Simulation summary

r²SCAN run on AgCuCdSiTe4 (I-4, no. 82) finished: temperature coefficient of the valence band edge at room temperature (fixed lattice) = -0.01 meV/K, zero-point shift ΔE_VBM without lattice expansion = 8 meV, electron–phonon renormalisation of the valence band maximum at room temperature with fixed lattice parameters = 3 meV